Simulation summary

1. In4Al3P2As5 (Cm), Sn substituting for As (site 1 of 5), 1 out of 15: HSE06 hybrid DFT substitutional energy 2.38 eV
2. V3Ga2N (P4132), O substituting for N, 1 out of 4: DFT-LDA (remark: doubtful: it includes the strain energy of another functional's geometry) substitutional energy -0.83 eV
3. ZrSnS2Se2 (Cc), Sb substituting for Sn, 1 out of 4: DFT (PBEsol) substitutional energy 0.43 eV
4. C11b Cr2Al (I4/mmm), Ti substituting for Cr, 1 in 18: r2SCAN+rVV10 substitutional energy -0.08 eV